Simulation summary

defect spinel Zn2Ti3O8 by r2SCAN -> mean phonon frequency (Zn) 186 cm-1, mean phonon frequency (Ti) 306 cm-1, mean phonon frequency (O) 455 cm-1
hexagonal Rb1 Te2 Y1 (P63/mmc, #194) by r2SCAN+rVV10 -> mean phonon frequency (Rb) 76 cm-1, mean phonon frequency (Y) 128 cm-1, mean phonon frequency (Te) 95 cm-1
rhombohedral Cr1 Fe3 O8 Zn2 (R-3m, #166) by r2SCAN+U -> mean phonon frequency (Zn) 186 cm-1, mean phonon frequency (Fe) 250 cm-1, mean phonon frequency (Cr) 308 cm-1, mean phonon frequency (O) 456 cm-1
Na3Ca3InP4 (P63mc) by r2SCAN -> mean phonon frequency (Na) 153 cm-1, mean phonon frequency (Ca) 157 cm-1, mean phonon frequency (In) 131 cm-1, mean phonon frequency (P) 214 cm-1
trigonal Ba3 Mo1 O9 Sc2 (P-3m1, #164) by r2SCAN -> mean phonon frequency (Ba) 102 cm-1, mean phonon frequency (Sc) 291 cm-1, mean phonon frequency (Mo) 268 cm-1, mean phonon frequency (O) 379 cm-1
monoclinic Ca2 O6 Rh1 Zr1 (P21/c, #14) by r2SCAN -> mean phonon frequency (Ca) 199 cm-1, mean phonon frequency (Rh) 267 cm-1, mean phonon frequency (Zr) 218 cm-1, mean phonon frequency (O) 401 cm-1
SrBi2O4 (I41) by r2SCAN -> mean phonon frequency (Sr) 112 cm-1, mean phonon frequency (Bi) 110 cm-1, mean phonon frequency (O) 339 cm-1
orthorhombic H2 O5 Sr3 V2 (Immm, #71) by r2SCAN -> mean phonon frequency (Sr) 142 cm-1, mean phonon frequency (V) 288 cm-1, mean phonon frequency (O) 381 cm-1, mean phonon frequency (H) 1070 cm-1
B27 HfB by r2SCAN -> mean phonon frequency (Hf) 146 cm-1, mean phonon frequency (B) 520 cm-1
hexagonal Hf3 N4 Y1 (P63/mmc, #194) by r2SCAN -> mean phonon frequency (Y) 202 cm-1, mean phonon frequency (Hf) 137 cm-1, mean phonon frequency (N) 482 cm-1
monoclinic CoSeO4·H2O (C2/c, #15) by r2SCAN+U -> mean phonon frequency (Co) 201 cm-1, mean phonon frequency (H) 1702 cm-1, mean phonon frequency (Se) 339 cm-1, mean phonon frequency (O) 449 cm-1
cubic B1 Mg1 O3 Rb1 (P213, #198) by r2SCAN -> mean phonon frequency (Rb) 96 cm-1, mean phonon frequency (Mg) 302 cm-1, mean phonon frequency (B) 923 cm-1, mean phonon frequency (O) 466 cm-1
monoclinic Bi2 O5 Sr2 (P21/c, #14) by r2SCAN -> mean phonon frequency (Sr) 133 cm-1, mean phonon frequency (Bi) 113 cm-1, mean phonon frequency (O) 339 cm-1
orthorhombic Ag2SO4 (Fddd) by r2SCAN -> mean phonon frequency (Ag) 80 cm-1, mean phonon frequency (S) 650 cm-1, mean phonon frequency (O) 472 cm-1
monoclinic Ge1 Na2 O4 Zn1 (Pc, #7) by r2SCAN -> mean phonon frequency (Na) 208 cm-1, mean phonon frequency (Zn) 187 cm-1, mean phonon frequency (Ge) 296 cm-1, mean phonon frequency (O) 447 cm-1
monoclinic Cr1 F8 H2 Na2 (C2/m, #12) by r2SCAN+U -> mean phonon frequency (Na) 173 cm-1, mean phonon frequency (Cr) 380 cm-1, mean phonon frequency (H) 1562 cm-1, mean phonon frequency (F) 293 cm-1